DFT results

2H-MoS2 (space group P63/mmc) by r²SCAN+rVV10 → compressive thermal stress along a per unit temperature rise in a fixed cell at 300 K 1.9 MPa/K, thermal pressure coefficient along the b axis at 300 K 1.9 MPa/K, thermal pressure coefficient along the c axis at 300 K 0.47 MPa/K
Co3Pt5 (space group P4/mmm) by r²SCAN → compressive thermal stress along a per unit temperature rise in a fixed cell at 300 K 7.8 MPa/K, thermal pressure coefficient along the b axis at 300 K 7.8 MPa/K, thermal pressure coefficient along the c axis at 300 K 7.3 MPa/K
Zn4Se3S (space group R3m) by r²SCAN → compressive thermal stress along a per unit temperature rise in a fixed cell at 300 K 1.6 MPa/K, thermal pressure coefficient along the b axis at 300 K 1.6 MPa/K, thermal pressure coefficient along the c axis at 300 K 1.6 MPa/K
W2SeS3 (space group P-6m2) by r²SCAN+rVV10 → compressive thermal stress along a per unit temperature rise in a fixed cell at 300 K 1.8 MPa/K, thermal pressure coefficient along the b axis at 300 K 1.8 MPa/K, thermal pressure coefficient along the c axis at 300 K 0.57 MPa/K
YB4 (space group P4/mbm) by r²SCAN → compressive thermal stress along a per unit temperature rise in a fixed cell at 300 K 2.8 MPa/K, thermal pressure coefficient along the b axis at 300 K 2.8 MPa/K, thermal pressure coefficient along the c axis at 300 K 3.1 MPa/K
ZrCuGe2 (space group P4/nmm) by r²SCAN → compressive thermal stress along a per unit temperature rise in a fixed cell at 300 K 4.5 MPa/K, thermal pressure coefficient along the b axis at 300 K 4.5 MPa/K, thermal pressure coefficient along the c axis at 300 K 3.5 MPa/K
Ba2S3 (space group I4_1md) by r²SCAN+rVV10 → compressive thermal stress along a per unit temperature rise in a fixed cell at 300 K 2.3 MPa/K, thermal pressure coefficient along the b axis at 300 K 2.3 MPa/K, thermal pressure coefficient along the c axis at 300 K 2.3 MPa/K